With PBEsol+DMFT, we obtain for TaCo4Ge5 (P4/mmm) a γ of 35.57 mJ/(mol K²).

With PBEsol+DMFT, we obtain for LaVN2 (P3121) a γ of 5.736 mJ/(mol K²).

Calculations on VTi2SiC4 (P3m1) with PBEsol+DMFT yield a γ of 8.176 mJ/(mol K²).

With PBEsol+DMFT, we obtain for LaRu2SiGeN (I4mm) a γ of 4.782 mJ/(mol K²).

Calculations on the (100) CaFeSn3 surface (I4mm) (7.1 Å film) with PBEsol+DMFT yield a γ of 40.400 mJ/(mol K²).

Calculations on Mn3B4 (Immm) (+1% biaxial strain in the (010) plane) with PBEsol+DMFT yield a γ of 69.090 mJ/(mol K²).

Calculations on Co2NiAl4 (R3m) with PBEsol+DMFT yield a γ of 19.117 mJ/(mol K²).

Calculations on RuGe (Pm-3m) with PBEsol+DMFT yield a γ of 0.880 mJ/(mol K²).

Calculations on Nb5Fe (P4/mmm) with PBEsol+DMFT yield a γ of 20.466 mJ/(mol K²).

With PBEsol+DMFT, we obtain for TaRh2 (Pnma) a γ of 3.093 mJ/(mol K²).

Calculations on ScCuCo2C (P4/mmm) with PBEsol+DMFT yield a γ of 11.575 mJ/(mol K²).

Calculations on the (100) LaPdNiSb2 surface (P4/nmm) (6.8 Å film) with PBEsol+DMFT yield a γ of 7.865 mJ/(mol K²).